Computed values

With PBEsol+DMFT, we obtain for tetragonal RuIr5 in P4/mmm an electronic heat capacity coefficient of 13.278 mJ/(mol K²).
With PBEsol+DMFT, we obtain for tetragonal NbVAu2 in P4/mmm (biaxially strained by +1.5% in the (110) plane, cell otherwise fixed) an electronic heat capacity coefficient of 18.848 mJ/(mol K²).
Calculations on orthorhombic Ca8In2Bi in Immm with r2SCAN yield a formation energy relative to the convex hull of 111 meV atom⁻¹, a cohesive energy (E_coh) of 2.58 eV/atom, a D(EF) of 0.51 per eV per atom, a γ_band of 13.3 mJ/(mol K²), a mass per unit volume of 3.46 g/cc and an E_form (SOC) of -0.418 eV/atom.
Calculations on rhombohedral K2Pb(OH)6 in R-3 with r2SCAN yield a CV at 50 K of 52 J/(mol K), a CV at 100 K of 117 J/(mol K), a CV at 200 K of 184 J/(mol K), a CV at 298 K of 225 J/(mol K), a CV at 600 K of 286 J/(mol K) and a CV at 1000 K of 316 J/(mol K).
Calculations on Ni3In7 with r2SCAN yield a volumetric change from elements to compound of -10.2 %, a heat of formation of -176 kJ/mol, an energy relative to the lowest-energy decomposition products of -15 kJ/mol, an elastic modulus (E) of 129 GPa, a B of 88 GPa and a modulus of rigidity (G) of 52 GPa.
With r2SCAN, we obtain for orthorhombic Y2GaSi3 in Imm2 a formation energy relative to the convex hull of 42 meV atom⁻¹, a cohesive energy (E_coh) of 4.83 eV/atom, a D(EF) of 0.34 per eV per atom, a γ_band of 4.86 mJ/(mol K²) and a mass per unit volume of 4.71 g/cc.
With r2SCAN, we obtain for Sc3AuN in C2/c a formation energy relative to the convex hull of 0.0 meV atom⁻¹, a cohesive energy (E_coh) of 5.39 eV/atom, a D(EF) of 0.73 per eV per atom, a γ_band of 8.60 mJ/(mol K²), a mass per unit volume of 6.82 g/cc and an E_form (SOC) of -1.356 eV/atom.
Calculations on cubic Pd2AgAs in Fm-3m with PBEsol+DMFT yield an electronic heat capacity coefficient of 3.508 mJ/(mol K²).
Calculations on hexagonal TiAgZn4 in P6/mmm with r2SCAN yield a formation energy relative to the convex hull of 44 meV atom⁻¹, a cohesive energy (E_coh) of 2.37 eV/atom, a D(EF) of 0.47 per eV per atom, a γ_band of 6.60 mJ/(mol K²) and a mass per unit volume of 7.63 g/cc.
With r2SCAN, harmonic, at constant volume, we obtain for double perovskite Ba2InNbO6 a CV(298 K) from r2SCAN harmonic phonons of 206 J/(mol K).
With r2SCAN+rVV10, we obtain for tetragonal AgIn5S8 in P-42m a vib. entropy (50 K) of 83 J/(mol K), a vib. entropy (100 K) of 189 J/(mol K), a vib. entropy (200 K) of 361 J/(mol K), a vib. entropy (298 K) of 484 J/(mol K), a vib. entropy (600 K) of 717 J/(mol K) and a vib. entropy (1000 K) of 892 J/(mol K).
With r2SCAN, we obtain for Sc3NiPd in P21/m a formation energy relative to the convex hull of 38 meV atom⁻¹, a cohesive energy (E_coh) of 4.71 eV/atom, a D(EF) of 0.90 per eV per atom, a γ_band of 10.65 mJ/(mol K²) and a mass per unit volume of 5.24 g/cc.
With r2SCAN, we obtain for monoclinic Ca2AgZnN in P21/m a formation energy relative to the convex hull of 50 meV atom⁻¹, a cohesive energy (E_coh) of 3.21 eV/atom, a D(EF) of 0.33 per eV per atom, a γ_band of 3.85 mJ/(mol K²) and a mass per unit volume of 4.50 g/cc.
With PBEsol+DMFT, we obtain for tetragonal TaMoN (110) in P4/nmm (thickness t = 4.3 Å) an electronic heat capacity coefficient of 4.662 mJ/(mol K²).
With r2SCAN+rVV10, we obtain for a-Ge41Te31As20Se8 (remark: a learned potential made the glass) a phonon contribution to the entropy at 300 K of 5.05 k_B per atom and a zero point energy EZP of 24.5 meV atom⁻¹.
With r2SCAN+rVV10, we obtain for La8AsP3S4 in R-3m a formation energy relative to the convex hull of 3 meV atom⁻¹, a cohesive energy (E_coh) of 5.93 eV/atom, a D(EF) of 0.38 per eV per atom, a γ_band of 14.4 mJ/(mol K²) and a mass per unit volume of 5.47 g/cc.